- AgInSe2 (silver indium selenide) [No. 156]: DFT-PBEsol unit cell volume (4 atoms) 110.0 Å³, volume per atom 27.51 Å³